DFT results

Task: estimate the r2SCAN+rVV10 result for C14H15N3OS2 [#2].
Answer: effective hole mass along a direction 5 degrees from the crystallographic b axis 10 m0 and hole eff. mass (5° from bc-plane normal) 26 m0

Q: What does r²SCAN give for ZnSbBO5 [#15]?
A: The hole eff. mass (6° from bc-plane normal) is 1.4 m0, the hole mass along the b-axis is 2.3 m0 and the mh at 6° to [001] is 5.7 m0.

Task: estimate the r2SCAN+U result for Li4Y3VO8 [#5].
Answer: hole mass along the a-axis 21 m0, hole mass along the b-axis 24 m0 and hole effective mass along [001] 41 m0

Q: What does r2SCAN+U+rVV10 give for RbCoScCl6 [C2]?
A: The hole mass along the b-axis is 4.3 m0, the hole mass along the a-axis is 6.3 m0 and the hole effective mass along [001] is 38 m0.

Q: What does r2SCAN+rVV10 give for CsTiAt3 [P63/mmc]?
A: The hole effective mass mh* in the (001) plane is 4.0 m0 and the hole effective mass along [001] is 1.9 m0.

Q: What does r2SCAN+U give for MnFe2Sb2(PO4)6 [R-3]?
A: The hole effective mass mh* in the (001) plane is 8.8 m0 and the hole effective mass along [001] is 4.3 m0.

Q: What does r2SCAN+rVV10 give for CsGd2Ag3Te5 [#63]?
A: The hole mass along the a-axis is 0.21 m0, the hole effective mass along [001] is 0.74 m0 and the hole mass along the b-axis is 1.6 m0.

Task: estimate the r²SCAN result for RbInMo2O8 [#62].
Answer: hole mass along the a-axis 3.7 m0, hole mass along the b-axis 13 m0 and hole effective mass along [001] 21 m0

Task: estimate the r2SCAN+rVV10 result for CsTlTcCl6 [#163].
Answer: hole effective mass mh* in the (001) plane 13 m0 and hole effective mass along [001] 14 m0

Q: What does r²SCAN give for Zn2GaTaN4 [#31]?
A: The hole mass along the a-axis is 0.85 m0, the hole effective mass along [001] is 2.4 m0 and the hole mass along the b-axis is 3.0 m0.

Q: What does r²SCAN give for LiAg2PO4 [#82]?
A: The hole effective mass mh* in the (001) plane is 2.2 m0 and the hole effective mass along [001] is 8.5 m0.

Q: What does r2SCAN+rVV10 give for RbKFe2S4 [C2]?
A: The mh at 13° to [001] is 0.75 m0, the hole mass along the b-axis is 1.4 m0 and the hole eff. mass (13° from bc-plane normal) is 5.5 m0.

Q: What does r²SCAN give for Sr4GeN4 [#14]?
A: The hole mass along the b-axis is 3.7 m0, the hole effective mass at 20° from [101] is 6.7 m0 and the hole effective mass at 9° from [10−1] is 12 m0.

Q: What does r2SCAN+rVV10 give for Li2CuPuCl8 [#2]?
A: The hole effective mass at 16° from [1−1−1] is 5.9 m0, the hole effective mass at 17° from [1−11] is 8.8 m0 and the hole effective mass at 14° from [110] is 28 m0.

Q: What does r²SCAN give for Pu4MoO10 [#166]?
A: The hole effective mass mh* in the (001) plane is 3.3 m0.

Q: What does r2SCAN+rVV10 give for C16H20CoO10 [#2]?
A: The m* of holes at 4° from the a-axis is 13 m0.